Computed values

Ru3NiAl6 (Amm2) by PBEsol => θD from elastic constants 516.5 K
TiGe2(010)/Sb(0001) by r2SCAN+rVV10 => work of separation per unit area 0.88 J/m2, shortest distance across the interface 2.78 Å, contact potential 0.40 eV
KBi2 (Fd-3m) by r2SCAN+rVV10 => single-axis rms displacement u_rms (K, 298 K) 0.168 Å, single-axis rms displacement u_rms (Bi, 298 K) 0.131 Å
cubic V2MoMn (#216), (110) facet, slab thickness = 6.2 Å by N12 => average DOS within approximately ±0.2 eV of the Fermi level 1.337 states/eV per atom
tetragonal Mg2CrPt9 (#123) by r2SCAN => incompressibility 213 GPa
tetragonal MgHgSn2P4 (#82) by HSEsol => mean atomic volume 24.5 Å³/atom
BaCuAs (P-6m2) by r2SCAN+SOC => electronic band gap at the r2SCAN+SOC level 0.17 eV
rhombohedral Ga3AlN3P (#160), -1.5% biaxial strain parallel to (0001), zero out-of-plane strain by HSE06 => calculated VBM–CBM gap 0.89 eV